Calculated properties

zinc-blende ZnSe in F-43m, N on Se's site next to a vacancy of Zn by HSE06 (remark: the host may rearrange around N_Se–v_Zn(+1); the host may rearrange around N_Se–v_Zn(0); N_Se–v_Zn can rearrange into a lower defect) → metastable (+/0) thermodynamic transition level above the valence band edge 0.82 eV, metastable donor ionization energy (+/0) 1.59 eV
baddeleyite (zirconium(IV) oxide), Cl_O–C_O by r²SCAN (remark: the host may rearrange around C_O–Cl_O(+7); C_O–Cl_O(+7) may not be converged; a level of C_O–Cl_O may be missing) → metastable (7+/6+) thermodynamic transition level above the valence band edge 2.04 eV
HfSiO4 in I41/amd, F on O's site next to La on Hf's site by r²SCAN → metastable acceptor ionization energy (0/-) 5.59 eV
baddeleyite-type hafnium(IV) oxide, Si_Hf–Mg_Hf by HSE06 (remark: the host may rearrange around Mg_Hf–Si_Hf(0)) → metastable acceptor ionization energy (0/-) 1.93 eV, metastable (0/-) thermodynamic transition level below the conduction band edge 3.76 eV
anatase titanium(IV) oxide, N_O–N_O by HSE06 (remark: a level of N_O–N_O may be missing) → metastable (-/2-) thermodynamic transition level above the valence band edge 1.83 eV, metastable (-/2-) thermodynamic transition level below the conduction band edge 1.81 eV
ordered Hf0.5Zr0.5O2 in Pc, no. 7, Sr_Hf–Mg_Hf, atomically ordered alloy by r²SCAN (remark: the host may rearrange around Mg_Hf–Sr_Hf(-2)) → metastable (-/2-) thermodynamic transition level above the valence band edge 0.32 eV, metastable (2-/3-) thermodynamic transition level above the valence band edge 1.25 eV
beta-trisilicon tetranitride, H_i–H_i by HSE06 → metastable (2+/+) thermodynamic transition level above the valence band edge 3.84 eV, metastable (2+/+) thermodynamic transition level below the conduction band edge 1.94 eV, metastable (-/2-) thermodynamic transition level above the valence band edge 4.18 eV, metastable (-/2-) thermodynamic transition level below the conduction band edge 1.59 eV
cubic indium monophosphide in F-43m, no. 216, Si_In–O_P by r²SCAN → metastable (2+/+) thermodynamic transition level above the valence band edge 0.66 eV, metastable (+/0) thermodynamic transition level above the valence band edge 0.27 eV